Formula & Space group & Theory & Remark & Result \\
\hline
3C-SiC & - & WC & - & conventional cell volume 82.56 Å³; number of formula units Z 4 \\
AgSrAs & No. 194 & r2SCAN & - & conventional cell volume (Z = 2) 149.4 Å³ \\
Cu$_{9}$Ca$_{2}$CsAs$_{5}$ & No. 187 & r2SCAN & - & conventional cell volume (Z = 1) 305.8 Å³ \\
WSe$_{2}$ & No. 187 & PET-OMat-S+D3(BJ) (machine-learned potential) & - & conventional cell volume 184.6 Å³; number of atoms in the cell 9 \\
Zn$_{3}$Mn$_{2}$V$_{5}$ & No. 191 & r2SCAN & - & conventional cell volume 141.9 Å³; number of atoms in the cell 10; volume per atom 14.19 Å³ \\
Tm3Ru2Ge3 & Cmcm & r2SCAN & - & conventional cell volume (32 atoms) 616.3 Å³ \\
MgAl2Se4 & P-42m & LDA & - & conventional cell volume (7 atoms) 167.9 Å³; volume per atom 23.99 Å³ \\
ZrTiPb$_{2}$O$_{6}$ & No. 123 & PBEsol & - & conventional cell volume 130.9 Å³; number of formula units Z 1 \\
AlK$_{3}$F$_{6}$ & No. 87 & r2SCAN0 & - & conventional cell volume (20 atoms) 303.0 Å³ \\
ZrRuSi2 & R-3m & PET-OMat-S (machine-learned potential) & - & conventional cell volume (hexagonal axes) 190.4 Å³; number of atoms in the cell 12 \\
MoTi$_{3}$C$_{2}$N$_{2}$ & No. 65 & r2SCAN-L & - & conventional cell volume (Z = 2) 158.6 Å³; volume per atom 9.911 Å³ \\
Pt$_{5}$Pd$_{4}$Fe$_{2}$Mn & No. 25 & SevenNet-l3i5 (machine-learned potential) & - & conventional cell volume 180.1 Å³; number of atoms in the cell 12 \\
Ba$_{2}$SH$_{2}$ & No. 139 & PET-MAD-S 1.6 (machine-learned potential) & - & conventional cell volume (10 atoms) 227.8 Å³; volume per atom 22.78 Å³ \\
Ni$_{5}$Co$_{2}$La$_{4}$ & No. 10 & r2SCAN & - & conventional cell volume (Z = 1) 210.6 Å³ \\
MgScGa & P-62m & MACE-MPA-0 (machine-learned potential) & - & conventional cell volume (9 atoms) 181.5 Å³ \\
Al$_{2}$Ga$_{2}$PSb$_{3}$ & No. 25 & r2SCAN+D3(BJ) & - & conventional cell volume 210.7 Å³; number of formula units Z 1; volume per atom 26.33 Å³ \\
TaScPb$_{2}$O$_{6}$ & No. 38 & PBE & - & conventional cell volume (20 atoms) 284.8 Å³ \\
VTlBr$_{6}$ & No. 216 & HSE06 & - & conventional cell volume 1120 Å³; number of atoms in the cell 32 \\
Ni2In-type SrF$_{2}$ & - & HSE06 & - & conventional cell volume (Z = 2) 86.30 Å³ \\
Ge$_{5}$S$_{2}$Se$_{3}$ & No. 139 & CAM-B3LYP+SOC & doubtful: this method may have relaxed the cell to another structure than the given one & conventional cell volume 486.4 Å³; number of formula units Z 2 \\
Cu$_{2}$Ca$_{3}$Si$_{3}$ & No. 63 & r2SCAN & - & conventional cell volume (32 atoms) 668.5 Å³ \\
Ti2ON & I41/amd & r2SCAN & - & conventional cell volume (16 atoms) 154.2 Å³; volume per atom 9.640 Å³ \\
CoGe$_{2}$ & No. 64 & SevenNet-0 (machine-learned potential) & - & conventional cell volume 352.4 Å³; number of atoms in the cell 24; volume per atom 14.68 Å³ \\
rock-salt PbTe & - & PBE & - & conventional cell volume 282.6 Å³; number of formula units Z 4 \\
AlIn$_{2}$ScO$_{6}$ & No. 146 & PBEsol & - & conventional cell volume (hexagonal axes, Z = 3) 338.5 Å³; volume per atom 11.28 Å³ \\
SrPb$_{2}$S$_{3}$ & No. 71 & SOGGA11 & - & conventional cell volume 321.0 Å³; number of formula units Z 2 \\
TiZrF$_{6}$ & No. 225 & r2SCAN & - & conventional cell volume 553.9 Å³; number of formula units Z 4; volume per atom 17.31 Å³ \\
PbMg$_{2}$ & No. 225 & CHGNet 0.3.0 (machine-learned potential) & - & conventional cell volume (12 atoms) 334.9 Å³ \\
NaBa3Ru2O9 & P63/mmc & PBE & not the ground state & conventional cell volume (Z = 2) 444.6 Å³ \\
Ru$_{4}$As$_{3}$ & No. 62 & r2SCAN & - & conventional cell volume (28 atoms) 429.5 Å³ \\
BiVO4 & Cm & PBE & - & conventional cell volume 739.1 Å³; number of atoms in the cell 36 \\
Sb4As3I3 & C2/m & LDA & - & conventional cell volume (20 atoms) 586.0 Å³ \\